Computed values

AMSET without the carriers' screening of phonons (r²SCAN's bands fitted to HSE06's, with spin-orbit coupling) gives Ru2HfSi (Fm-3m) (temperature: 600, bands: hse06, carriers: holes, doping: 19) a polar optical phonon (POP) fraction of intrinsic hole scattering at 600 K of 87 %, an inverse hole lifetime due to polar phonons in the impurity-free crystal at 600 K of 31.0 per ps and a p-type Seebeck coefficient S (10¹⁹ cm⁻³, 600 K, AMSET) of 249 μV K⁻¹. r²SCAN+rVV10 gives HgCdTe2 (Pmn2_1) a ∂Eg/∂p of 63.3 meV/GPa, a theoretical derivative of the band gap with respect to ln V of -2.70 eV, a theoretical V(∂Eg^dir/∂V) of -2.70 eV and a hydrostatic bulk modulus of 42.6 GPa. DFT-r2SCAN gives Zr4CoCuP2 (Pm) a ΔHf of -1.0 eV per atom. r²SCAN+rVV10 gives LiCuGeS3 (P2_1/m) an electron effective mass me* along the b direction of 0.18 m_0, a conduction-band effective mass at 22° from [101] of 0.54 m_0 and a conduction-band effective mass at 4° from [10−1] of 4.4 m_0. r²SCAN+U shifted to the HSE06 gap predicts that CsNiP3O9 (R3) has a lowest photon energy with direct absorption coefficient α_dir ≥ 1 μm⁻¹ of 6.24 eV, a theoretical absorption onset energy minus bandgap of 0.01 eV, a lowest photon energy with direct absorption coefficient α_dir ≥ 10 μm⁻¹ of 7.33 eV, an α_dir(589 nm) of 0.00 per μm and a limiting efficiency of a 0.5-micrometre-thick solar cell based on the direct absorption spectrum of 0.0 %. r²SCAN+rVV10 gives the (100) surface of La4As3 (I-43d) (ending in half a plane of As over 2 La) a workfunction of 2.8 eV. r²SCAN+rVV10 gives LiCuGa2Te4 (I-4) a Cu–Te nearest-neighbor distance of 2.58 Å, a Ga–Te nearest-neighbor distance of 2.63 Å and a Li–Te nearest-neighbor distance of 2.68 Å. DFT-r2SCAN predicts that Lu2WO6 (P2/c) has a highest principal lattice thermal conductivity (LTC) at 300 K from an r2SCAN phonon BTE calculation of 5.72 W/m·K. DFT-HSE06 predicts that Ru 3d5/2 in ruthenium(VIII) oxide (C2/c) has a binding energy relative to the valence band maximum of 282.54 eV. DFT-r2SCAN predicts that Ba2HfVS6 (Fm-3m) has a Js of 0.051 T and a spin polarization P at the Fermi energy of 87 %. DFT-HSE06 predicts that SrCaBr2 (R-3m) (+3% [1-100] uniaxial strain, lateral dimensions fixed) has a lowest ω_opt(Γ) (< 0 if imaginary) of 25.80 cm-1. r²SCAN+rVV10 predicts that C6H8KNO4 (C2/c) has a Bader partial charge averaged over K sites of 0.88 e, a Bader partial charge averaged over C sites of 0.38 e, a Bader partial charge averaged over O sites of -0.91 e, a Bader partial charge averaged over N sites of 0.10 e and a Bader partial charge averaged over H sites of 0.05 e.